[r2SCAN] Sr2Rh3PdGa4 (P-4m2, No. 115) (remark: metallic, and in good metals electrons carry most of the heat): B/G = 3.17, compressional wave velocity = 4.40 km/s, transverse speed of sound = 2.07 km/s, average speed of sound = 2.33 km/s, TD = 260 K, minimum phonon thermal conductivity = 0.67 W/(m K)
[r²SCAN with HSE06 band edges] Hf3O3N2 (Cmcm, No. 63), nitrogen vacancy (V_N) (remark: further charges may be stable): number of unpaired spins in charge state +3 = 0.00, number of unpaired spins in charge state +2 = 1, number of unpaired spins in charge state +1 = 0.00, number of unpaired spins in charge state 0 = 1, number of unpaired spins in charge state -1 = 2, number of unpaired spins in charge state -3 = 2